Calculated properties

Within r²SCAN, YIr on an AlGaAs2(110) substrate is found to have an energy per unit interface area of -0.08 J/m². Within r²SCAN, SnP3 on a 4H-SiC(0001) substrate is found to have an energy per unit interface area of 1.39 J/m². Within r²SCAN, CoGa3 on an AlN(0001) substrate is found to have an energy per unit interface area of 1.82 J/m². TaRu on 6H-SiC(0001) was studied in r²SCAN, where its energy per unit interface area equals 1.27 J/m². Within r²SCAN, Zr3Si2 on a Si(001) substrate is found to have an energy per unit interface area of 0.954 J/m². Within r²SCAN, CrSi on a Si(111) substrate, with Be segregation is found to have an energy per unit interface area of 0.92 J/m². Within r²SCAN, TiAl3 on Ge(111) is found to have an energy per unit interface area of 0.87 J/m². Within r²SCAN, Sb on an AlN(000-1) substrate is found to have an energy per unit interface area of 1.71 J/m². Ni3Sb on a GaN(0001) substrate was studied in r²SCAN, where its energy per unit interface area equals 1.52 J/m². Sc3Si5 on a GaN(0001) substrate was studied in r²SCAN, where its energy per unit interface area equals -0.37 J/m². Within r²SCAN, Tm on a CdS(0001) substrate is found to have an energy per unit interface area of -4.72 J/m². Within r²SCAN, Re on a SiGe(110) substrate is found to have an energy per unit interface area of 1.07 J/m². Within r²SCAN, Cr3Ga on a ZnO(0001) substrate is found to have an energy per unit interface area of 2.05 J/m². Y3Si5 on a Si(110) substrate, with Mg segregation was studied in r²SCAN, where its energy per unit interface area equals 0.89 J/m². Ir2Si on a Si(110) substrate, with Al segregation was studied in r²SCAN, where its energy per unit interface area equals -0.50 J/m². Within r²SCAN, WB on Si(110) is found to have an energy per unit interface area of 1.51 J/m². Within r²SCAN, Er2Pt on a diamond(111) substrate is found to have an energy per unit interface area of 2.67 J/m². Within r²SCAN, Ru on a BeTe(001) substrate is found to have an energy per unit interface area of 1.72 J/m². Within r²SCAN, K on an InAs(110) substrate is found to have an energy per unit interface area of -0.36 J/m². Within r²SCAN, ZrVSi on a CdTe(110) substrate is found to have an energy per unit interface area of 0.92 J/m². Hf on a F-terminated diamond(111) substrate was studied in r²SCAN, where its energy per unit interface area equals -3.84 J/m². TaB2 on an AlGaN2(000-1) substrate was studied in r²SCAN, where its energy per unit interface area equals -0.15 J/m². Within r²SCAN, HfRh3 on a GaN(10-10) substrate is found to have an energy per unit interface area of 1.45 J/m². HfRu on AlGaSb2(110) was studied in r²SCAN, where its energy per unit interface area equals 0.70 J/m².